Crystal, Space group, Theory, Remark, Result
La3Zn11, "Immm, no. 71", r²SCAN, -, cell volume V 539.3 Å³; number of atoms in the cell 28; volume per atom 19.26 Å³
zirconium digermanide, "Fddd, no. 70", PET-OMAD-S (machine-learned potential), -, unit-cell volume 423.5 Å³; number of formula units Z 8; volume per atom 17.65 Å³
Ga3BAs4, "P-43m, no. 215", DFT-LDA, -, cell volume (8 atoms) 158.4 Å³
Nb6Mn4AgPd, "I4/mmm, no. 139", MS0, -, unit-cell volume (24 atoms) 363.4 Å³
InTa2Se4, "Imm2, no. 44", r2SCAN+rVV10, -, conventional cell volume 341.0 Å³; number of formula units Z 2
Al2Ge3, "Fmmm, no. 69", HSE, -, conventional cell volume (20 atoms) 354.8 Å³; volume per atom 17.74 Å³
FePd3, P4/mmm, PET-OMat-S (machine-learned potential), not the ground state, volume of the conventional unit cell 58.31 Å³; number of formula units Z 1
BiAsTeSe2, "P21/c, no. 14", r2SCAN+D4, -, cell volume 590.6 Å³; number of atoms in the cell 20
LuB2C2, "I4/mcm, no. 140", HSE, -, unit cell volume 194.6 Å³; number of atoms in the cell 20
Ba2Bi2O2Te3, "C2/m, no. 12", HSE, -, unit cell volume 551.8 Å³; number of atoms in the cell 18
Ni3GeSi5, "Cmce, no. 64", r²SCAN, -, volume of the unit cell 952.6 Å³; number of formula units Z 8; volume per atom 13.23 Å³
Cu4Ge3O8, "R-3m, no. 166", r²SCAN, -, "unit cell volume (hexagonal axes, 45 atoms) 489.1 Å³"